{"compound": "Fe3GaSi2", "space_group": "P212121", "method": "DFT (r2SCAN)", "bulk modulus [GPa]": 173}
{"compound": "C8H18O12U", "space_group": "P-1", "method": "r²SCAN+rVV10", "bulk modulus [GPa]": 17}
{"compound": "La4In3Sn", "space_group": "Pmm2", "method": "DFT (r2SCAN)", "bulk modulus [GPa]": 51}
{"compound": "cesium silver antimonide (Cs3Ag3Sb2)", "space_group": "#166", "method": "PET-OMAD-S (machine-learned potential)", "bulk modulus [GPa]": 18}